Calculated properties

B2 CuTi (Pm-3m) by GGA-PBEsol (remark: doubtful) => magnetic moment per formula unit 0.86 μB
K4PtSn9 (I4mm) by r²SCAN+rVV10 => net magnetic moment 0.00 μB per formula unit
RbAlO2 (I-42d) by GGA-PBE => net magnetic moment 0.00 μB per formula unit
CoNi5O8 (F-43m) by PBE+U (remark: another spin order may be lower) => magnetic moment per formula unit 0.99 μB
HfTi8PbSi2C6 (P-3m1) by r²SCAN => total magnetic moment per formula unit 0.00 μB
Sr2CrTaO6 (P4/mcc) by PBEsol+U (remark: not the ground state) => net magnetic moment 3.0 μB/formula unit
C12H10Cl2CuN2O5 (P-1) by r²SCAN+rVV10 => magnetic moment 1.00 μB per formula unit
MnS (Fm-3m) by r²SCAN (remark: other calculations of this phase find no net moment) => total magnetic moment 4.99 μB per formula unit
Ce2Au2O2TeS (Imma) by r²SCAN+SOC (remark: another spin order may be lower) => total spin moment 0.84 μB per formula unit
CsZr6O6N3 (P-31m) by r²SCAN => net moment 0.00 μB/formula unit
Ba5PbBi6O17F (P1) by r²SCAN => magnetic moment 0.00 μB per formula unit
V2Ni2In (P4/mbm) by r²SCAN => total magnetic moment 0.00 μB/formula unit